Simulation summary

tetragonal La₁₂ScAl₃ [P4/mmm] was studied in r2SCAN meta-GGA, where its closest La–Al contact distance equals 3.52 Å, its closest La–La contact distance equals 3.53 Å and its closest La–Sc contact distance equals 3.55 Å.
Within r2SCAN meta-GGA, rhombohedral Mg₂AgAu₄In [R3̄m] is found to have a closest Mg–Au contact distance of 2.79 Å, a closest Ag–Au contact distance of 2.86 Å and a closest Au–In contact distance of 2.86 Å.
orthorhombic Ca₆Ga₅Al [Cmmm] was studied in r2SCAN meta-GGA, where its closest Ca–Ga contact distance equals 3.12 Å and its closest Ca–Al contact distance equals 3.19 Å.
Within r2SCAN meta-GGA, KLaP2S6 [P21/c] is found to have a closest P–S contact distance of 2.00 Å, a closest La–S contact distance of 3.02 Å and a closest K–S contact distance of 3.25 Å.
hexagonal Hf₂Nb₃Ru [P6₃/mmc] was studied in r2SCAN meta-GGA, where its closest Nb–Ru contact distance equals 2.68 Å and its closest Hf–Nb contact distance equals 3.09 Å.
Within r2SCAN+rVV10, monoclinic Rb₂CeTe₃ [C2/m] is found to have a closest Ce–Te contact distance of 3.11 Å and a closest Rb–Te contact distance of 3.47 Å.
RuB4 [Pmmn] was studied in r2SCAN meta-GGA, where its closest B–B contact distance equals 1.65 Å and its closest Ru–B contact distance equals 2.17 Å.
Within r2SCAN+rVV10, monoclinic MoO₂Br₂ [Cc] is found to have a closest Mo–O contact distance of 1.72 Å and a closest Mo–Br contact distance of 2.46 Å.